Computed values

[DFT-PBEsol] SnAg5 (space group P-62m, #189): lowest zone-centre optic mode frequency (negative when imaginary) = 67.48 cm⁻¹
[BEEF-vdW] lawrencite (iron dichloride) (space group R-3m, #166): cell length a = 3.595 angstrom, lattice parameter c = 18.450 angstrom [measured: a = 3.579 Å (CdCl2 type)]
[DFT-r2SCAN] Sn5PdAs4 (space group I4/mmm, #139): real permittivity ε′ at 633 nm = -18, ε″(633 nm) = 32
[DFT-HSE06] ilmenite-type calcium metastannate: E_form = -2.30 eV/atom
[DFT-r2SCAN] IrNbGe (space group Pnma, #62), (001) surface, Nb-terminated, with Ge beneath: outward relaxation of surface Nb atoms relative to the slab center = -0.25 angstrom
[r²SCAN+rVV10] C18H22N2O10 (space group P-1): electric field gradient (EFG) Vzz at nitrogen nuclei = -6.43 ×10²¹ V/m², asymmetry parameter η of the N EFG tensor = 0.28, magnitude of CQ(N) = 3.18 MHz, frequency of the uppermost N NQR line = 2.61 MHz
[DFT-r2SCAN] TiPdCuZn (space group F-43m): second-order elastic constant C11 = 175 GPa, second-order elastic constant C12 = 147 GPa, second-order elastic constant C44 = 75.2 GPa
[r²SCAN+U] CoZnHgF6 (space group P-31c, #163): volume = 13.2 Å³ per atom
[DFT-r2SCAN] AuY2C (space group P6_3/mmc, #194): calculated energy gap including spin-orbit interaction = 0.00 eV
[DFT-r2SCAN] Zn2HgMgO4 (space group P3m1, #156): lowest zone-centre optic mode frequency (negative when imaginary) = 19.05 cm⁻¹
[DFT-r2SCAN] NiSb on InP(001): γ_int = 0.87 J/m²
[DFT-PBEsol] GaHg2NaTe4 (space group I-42m, #121): G_Hill = 7.24 GPa, E_VRH = 20.24 GPa, C11 = 45.05 GPa, C12 = 30.74 GPa, C13 = 28.83 GPa, C33 = 35.45 GPa
[DFT-r2SCAN] AlZn2Rh3 (space group Cmmm, #65): volume = 13.2 Å³ per atom
[DFT-r2SCAN] K2GeOS2 (space group C2/m), (001) surface: γ_surf = 0.22 J/m²
[DFT-r2SCAN] WCoP (space group P21/m): interband ε2 at 3 eV = 17, interband ε2 at 5 eV = 12
[DFT-r2SCAN] In9Co2K (space group P6/mmm, #191): ⟨V_Bader⟩(K) = 22.9 Å^3, ⟨V_Bader⟩(Co) = 15.4 Å^3, ⟨V_Bader⟩(In) = 25.2 Å^3
[r²SCAN shifted to the HSE06 gap with spin–orbit coupling] AuBiS2 (space group P1, #1): n(589 nm) at 8° from c = 3.79, n(589 nm, E nearly ⊥ ac) = 3.89, principal refractive index at 589 nm (axis close to the bc-plane normal) = 4.15
[DFT-r2SCAN] lanthanum pyrosilicate (space group P1, #1): rms vibrational amplitude of O in the a direction at 298 K = 0.088 angstrom, √⟨u_b²⟩ of O at 298 K = 0.088 angstrom, 298 K rms displacement ⟨u_c²⟩^(1/2) of oxygen atoms = 0.090 angstrom
[DFT-r2SCAN] Mo5TiSi2 (space group P-4m2, #115) (remark: metallic, and in good metals electrons carry most of the heat): ratio of bulk to shear moduli (K/G) = 1.77, longitudinal sound velocity = 7.19 km/s, sound velocity vT (shear mode) = 4.08 km/s, Debye velocity = 4.54 km/s, Debye temp. = 553 K, minimum lattice thermal conductivity κ_min = 1.4 W m⁻¹ K⁻¹
[DFT-r2SCAN] Al4Pt4Sc3 (space group Immm, #71): N(EF) = 0.59 per eV per atom
[r²SCAN, from the Fermi surface] Ag11Sr3 (space group Immm, #71): direction-averaged plasma frequency = 4.84 eV
[r²SCAN+rVV10 with HSE06 band edges] vertical antimonene/GaSe heterostructure of monolayers (remark: this method failed a lab check: barrier for holes): Ev(GaSe) - Ev(antimonene) = -1.48 eV
[DFT-r2SCAN] SnPt2Sr2 (space group C2/c, #15): electric field gradient (EFG) Vzz at strontium nuclei = 6.53 ×10²¹ V/m², asymmetry parameter η of the Sr EFG tensor = 1, magnitude of CQ(Sr) = 48.1 MHz, frequency of the uppermost Sr NQR line = 7.34 MHz, electric field gradient (EFG) Vzz at tin nuclei = 2.51 ×10²¹ V/m², asymmetry parameter η of the Sn EFG tensor = 0.58
[r²SCAN+rVV10] La3MgO (space group Pm-3m): modulus of elasticity in shear = 34.8 GPa, modulus of elasticity = 87.6 GPa, Poisson's ratio = 0.26, ρ = 5.72 g/cm3, hydrostatic bulk modulus = 60.3 GPa, universal anisotropy = 0.00